{"compound": "hexagonal WC(10-11) deposited on cubic Li3Sb(110), coincidence cell 2", "method": "r2SCAN+rVV10 with HSE06 band edges", "remark": "this method failed a lab check: a barrier's change between two metals on one substrate", "n-type Schottky barrier height [eV]": 0.538, "p-type Schottky barrier height [eV]": 0.490}
{"compound": "AlH2SICl2", "space_group": "P21", "method": "r2SCAN+rVV10", "ρ_calc [g/cm³]": 2.60, "energy relative to the most stable decomposition products [meV atom⁻¹]": -10, "cohesive energy per atom [eV/atom]": 3.16}
{"compound": "triclinic RbSb2Se4", "space_group": "P-1", "method": "r2SCAN+rVV10", "formation energy per atom [eV/atom]": -0.59}
{"compound": "orthorhombic LiP5", "space_group": "Pna2_1", "system": "mobile electrons", "method": "HSE06 with spin–orbit coupling", "S at carrier concentration 1e+18 cm⁻³ and T = 300 K [uV/K]": -506, "S at carrier concentration 1e+19 cm⁻³ and T = 300 K [uV/K]": -310, "S at carrier concentration 1e+20 cm⁻³ and T = 300 K [uV/K]": -128, "S at carrier concentration 1e+21 cm⁻³ and T = 300 K [uV/K]": -59}